CaY2ZrO6 (R3, no. 146), (11-20) face, top layer O, then 2 O, from the bulk band edges by HSE => surface ionization energy 7.19 eV
CuAl2O4 (copper aluminate) (Cm, no. 8) by HSE => largest sphere-integrated Cu moment magnitude 0.80 Bohr magnetons, largest sphere-integrated O moment magnitude 0.14 Bohr magnetons
Ba3Pt4Al4 (Cmcm, no. 63) by r²SCAN => vibrational Helmholtz free energy at 50 K 25 meV/atom, vibrational Helmholtz free energy at 100 K 18 meV/atom, vibrational Helmholtz free energy at 200 K -8 meV/atom, vibrational Helmholtz free energy at 298 K -46 meV/atom, vibrational Helmholtz free energy at 600 K -204 meV/atom, vibrational Helmholtz free energy at 1000 K -474 meV/atom
ThIn3 (Pm-3m, no. 221) by r²SCAN => calculated electronic band gap 0.00 eV
Ca2La4Sb3O2 (I4/mmm) by r²SCAN+rVV10 => absorption cross section per unit volume of a small sphere in water from 400 to 700 nm 9.5 μm²/μm³, absorption cross section per unit volume of a small sphere in water from 700 to 1350 nm 11 μm²/μm³
LaNb3O9 (C2/m, no. 12), ion: O, by: vacancy, directions: 1 by a learned potential (on structures that it relaxed and DFT didn't) => Em(V_O) along the lowest-barrier path (MLIP) 0.97 eV
Ba6Rh2Ag (P-31m, no. 162) by r²SCAN => principal component of the electric field gradient at the silver site -0.31 ×10²¹ V/m², electric field gradient asymmetry η at the silver nucleus 0.00
CsP7 (Pbcm) by r²SCAN+rVV10 shifted to the HSE06 gap => refractive index at 589 nm for light polarized along a 2.71, refractive index along the b axis at 589 nm 2.77, n (E ∥ c, λ = 589 nm) 3.02
ordered W0.75Mo0.25TeSe (P3m1, no. 156) by r²SCAN+rVV10 => formation energy from the elements -0.35 eV atom⁻¹
Ba3AlHO4 (Pnma, no. 62) by r²SCAN => electron band mass 2.10 m_e
ZnIn (P2_1/m, no. 11) by r²SCAN => magnitude of CQ(In) 164 MHz, frequency of the uppermost In NQR line 26.6 MHz
In2GaTe2Se (C2, no. 5), iodine substitutional on selenium, site fraction 1/5 by PET-MAD-S 1.6 (machine-learned potential) => energy of substitution 0.32 eV
BaMn(SO4)2 (C2/m, no. 12) by r²SCAN+SOC => MAE 0.018 meV per magnetic atom
CeSe4Br6 (P-1, no. 2) by HSE => calculated minimum direct band gap 1.54 eV, calculated electronic band gap Eg with SOC included 1.43 eV
KMnNpCl6 (P-31c, no. 163) by HSE => largest sphere-integrated Mn moment magnitude 4.50 Bohr magnetons, largest sphere-integrated Np moment magnitude 3.69 Bohr magnetons
Mg2NiCuGa4 (Amm2, no. 38) by r²SCAN => number of 4p electrons per gallium atom in filled states 2.6, Ga 4p-band center vs. EF (occupied states) -3.65 eV